{"formula": "Y4Sb2PS", "sg": "P2/m, no. 10", "xc": "r²SCAN+rVV10", "energy above hull [meV/atom]": 56, "cohesive energy [eV/atom]": 5.43, "states at Fermi level [per eV per atom]": 0.24, "unenhanced Sommerfeld coefficient [mJ/(mol K²)]": 4.48, "density [g/cm³]": 5.39, "formation energy with spin-orbit coupling [eV/atom]": -1.732}
{"formula": "Ca4Au5Si3", "sg": "Cm, no. 8", "xc": "r²SCAN", "energy above hull [meV/atom]": 0.0, "cohesive energy [eV/atom]": 4.05, "states at Fermi level [per eV per atom]": 0.37, "unenhanced Sommerfeld coefficient [mJ/(mol K²)]": 10.6, "density [g/cm³]": 8.25, "formation energy with spin-orbit coupling [eV/atom]": -0.778}
{"formula": "YbCr2Al20", "sg": "Fd-3m, no. 227", "xc": "r²SCAN", "energy above hull [meV/atom]": 0.0, "cohesive energy [eV/atom]": 3.66, "states at Fermi level [per eV per atom]": 0.37, "unenhanced Sommerfeld coefficient [mJ/(mol K²)]": 20.2, "density [g/cm³]": 3.69, "formation energy with spin-orbit coupling [eV/atom]": -0.144}
{"formula": "La3MoC3", "sg": "Cmcm", "xc": "r²SCAN", "energy above hull [meV/atom]": 24, "cohesive energy [eV/atom]": 6.00, "states at Fermi level [per eV per atom]": 0.27, "unenhanced Sommerfeld coefficient [mJ/(mol K²)]": 4.55, "density [g/cm³]": 6.48}
{"formula": "Ca2Pt4Al3", "sg": "Cmce, no. 64", "xc": "r²SCAN", "energy above hull [meV/atom]": 9, "cohesive energy [eV/atom]": 5.29, "states at Fermi level [per eV per atom]": 0.34, "unenhanced Sommerfeld coefficient [mJ/(mol K²)]": 7.29, "density [g/cm³]": 9.76, "formation energy with spin-orbit coupling [eV/atom]": -1.079}
{"formula": "MgPd2Zn2", "sg": "P4/mbm, no. 127", "xc": "r²SCAN", "energy above hull [meV/atom]": 48, "cohesive energy [eV/atom]": 3.09, "states at Fermi level [per eV per atom]": 0.35, "unenhanced Sommerfeld coefficient [mJ/(mol K²)]": 4.10, "density [g/cm³]": 8.02}
{"formula": "YSc2Au6", "sg": "C2/m, no. 12", "xc": "r²SCAN", "energy above hull [meV/atom]": 96, "cohesive energy [eV/atom]": 4.43, "states at Fermi level [per eV per atom]": 0.44, "unenhanced Sommerfeld coefficient [mJ/(mol K²)]": 9.27, "density [g/cm³]": 12.98, "formation energy with spin-orbit coupling [eV/atom]": -0.808}
{"formula": "AgTeSe2", "sg": "I4/mmm, no. 139", "xc": "r²SCAN", "energy above hull [meV/atom]": 68, "cohesive energy [eV/atom]": 2.55, "states at Fermi level [per eV per atom]": 0.57, "unenhanced Sommerfeld coefficient [mJ/(mol K²)]": 5.40, "density [g/cm³]": 6.94, "formation energy with spin-orbit coupling [eV/atom]": 0.003}